First-principles data

r2SCAN+U predicts that CsNiO2 (space group C2/m) has a spin splitting between the valence band edges of 0.02 eV and an energy separation between the spin-up and spin-down conduction band minima of 0.36 eV.
r2SCAN+U predicts that rhombohedral CaFe₃(CO₃)₄ (space group R3) has a largest on-site spin moment (sphere-integrated) of 3.46 Bohr magnetons.
r2SCAN+rVV10 gives orthorhombic ordered LaSb₀.₂₅P₀.₇₅ (space group Pmmm) a wavelength of the dip in R(λ) of 520 nm and a reflectivity at the dip wavelength of 31 %.
r2SCAN with HSE06 band edges gives Na on Sb's site in NaBa4Sb3O12 (space group Im-3m) (in the growth that favours it most) a charge-state -1 formation energy (E_F at the VB maximum) of 6.16 eV, a charge-state -2 formation energy (E_F at the VB maximum) of 7.58 eV, a charge-state -3 formation energy (E_F at the VB maximum) of 10.04 eV and a charge-state -4 formation energy (E_F at the VB maximum) of 12.89 eV.
DFT (r2SCAN) gives monoclinic Al(SeO₄)F (space group C2/c) an E_above_hull of 0.0 meV atom⁻¹, a cohesive energy per atom of 4.52 eV atom⁻¹ and a ρ of 3.74 g/cc.
DFT (r2SCAN) gives orthorhombic CaAuIn₄ (space group Cmcm) a principal EFG component V_zz at the Ca site of 1.90 ×10²¹ V/m², an EFG asymmetry (Ca) of 0.34, a modulus of the calcium nuclear quadrupole coupling e²Qq/h of 1.87 MHz and a highest nuclear quadrupole resonance frequency of calcium of 0.397 MHz.
DFT (r2SCAN) gives monoclinic ScHf₆N (space group C2/c) a ΔE_f of -0.52 eV atom⁻¹.
DFT (r2SCAN) predicts that Na3CoH6 (space group Pnma) has a Co 3d PDOS per atom integrated over occupied states of 8.0, a band center ε_3d − E_VBM of occupied Co states of -0.62 eV, a H 1s PDOS per atom integrated over occupied states of 1.4 and a band center ε_1s − E_VBM of occupied H states of -2.63 eV.
DFT (r2SCAN) gives monoclinic NaGaCr₂O₈ (space group C2/m) an electronic contribution to the dielectric constant of 3.56, an ionic dielectric constant ε_ion of 4.47, a refractive index (RI) of 1.89, an optical birefringence of 0.163, a below-gap reflectance of 0.094 and an electronic part of the polarisability (α_el) of 17.3 Å³ per formula unit.
DFT (r2SCAN) gives hexagonal LiFe₆Ge₆(0001) (space group P6/mmm) an electron work function of 5.00 eV.
DFT (r2SCAN) gives tetragonal Ni₇InGe₂ (space group I4/mmm) a free-carrier plasma energy without interband screening of 3.67 eV, a lowest bare plasma energy over all polarisations of 3.45 eV, a lowest plasmon excitation energy of 14.75 eV, a LSPR quality factor −ε′/ε″ (λ = 633 nm) of 0.48, an absorptance averaged over the solar spectrum in the opaque limit of 37 % and a daylight transmittance of a 10 nm film of 30 %.
r2SCAN+rVV10 with HSE06 band edges predicts that a ScSi(111) [Cmcm]/C(110) [Fd-3m] stack (remark: this method failed a lab check: a barrier's change between two metals on one substrate) has a Schottky barrier Φ_n of 4.10 eV and a Schottky barrier Φ_p of 1.21 eV.
r2SCAN+rVV10 gives R-3m GeSb2Te4(0001) on Fd-3m C(111) a shortest nearest-neighbor distance across the interface of 2.48 angstrom.
r2SCAN with HSE06 band edges gives Al at the Ge position (AlGe) in chalcopyrite magnesium germanium diphosphide a charge-state transition level (0/-) referenced to the VBM of 0.05 eV and a charge-state transition level (0/-) under the CBM of 2.06 eV.
r2SCAN + SOC predicts that monoclinic Fr₂CeAg₂Te₄ (space group C2/m) has a spin-splitting energy ΔE (VB) of 0.00 meV, a VB spin-splitting coefficient α of 0.00 eV Å, a conduction-band spin splitting Δ_c of 0.00 meV and a CB spin-splitting coefficient α of 0.00 eV Å.
DFT-LDA gives hexagonal MnCrS₄ (space group P-6m2) (1/1 superlattice) a DOS within ~0.4 eV of E_F of 0.362 states/eV per atom, a degree of spin polarisation around E_F of 58.93 % and a largest local magnetic moment (spin contribution) of 1.092 Bohr magnetons.